{"formula": "orthorhombic YNiSi2", "sg": "#71", "xc": "r2SCAN", "magnetic moment [μB/formula unit]": 0.00}
{"formula": "hexagonal Mg3AuGa2Al3", "sg": "#189", "xc": "r2SCAN", "magnetic moment [μB/formula unit]": 0.00}
{"formula": "CuF", "sg": "P3121", "xc": "r2SCAN+D4", "magnetic moment [μB/formula unit]": 0.00}
{"formula": "orthorhombic Sr23HgZr4O32", "sg": "#65", "xc": "PBE0", "magnetic moment [μB/formula unit]": 0.00}
{"formula": "triclinic Zn2Sn2As3P", "sg": "#1", "xc": "r2SCAN+rVV10", "magnetic moment [μB/formula unit]": 0.00}
{"formula": "orthorhombic BaFe2B2O7", "sg": "#63", "xc": "PBE+U", "magnetic moment [μB/formula unit]": 0.00}
{"formula": "tetragonal LaRuCrSi2", "sg": "#119", "xc": "PBEsol+SOC", "remark": "another spin order may be lower", "magnetic moment [μB/formula unit]": 2.03}
{"formula": "L21 CuAuZn2", "xc": "r2SCAN", "magnetic moment [μB/formula unit]": 0.00}
{"formula": "tetragonal Co4Ni2Al3In3", "sg": "#139", "xc": "PBEsol+SOC", "remark": "another spin order may be lower", "magnetic moment [μB/formula unit]": 1.85}
{"formula": "monoclinic Ni9Sc2O12", "sg": "#12", "xc": "r2SCAN+U", "remark": "the magnetic order is undecided", "magnetic moment [μB/formula unit]": 6.00}
{"formula": "LuCu2O4", "sg": "I41/a", "xc": "PBEsol", "remark": "other calculations of this phase find no net moment", "magnetic moment [μB/formula unit]": 0.86}
{"formula": "trigonal Ge3Mo4S11", "sg": "#143", "xc": "r2SCAN+rVV10", "magnetic moment [μB/formula unit]": 0.00}